crystal  symmetry  method  energy above hull (E_hull) [meV atom⁻¹]  crystal binding energy relative to isolated atoms [eV atom⁻¹]  DOS at E_F [per eV per atom]  unenhanced Sommerfeld coefficient γ [mJ/(mol K²)]  density ρ [g/cm³]
VPd6Cu  P4/mmm  DFT (r2SCAN)  8  4.34  0.92  17.36  10.93
Mg₁₃Al₁₄  Im3̄m  DFT (r2SCAN)  101  2.60  0.35  22.1  2.24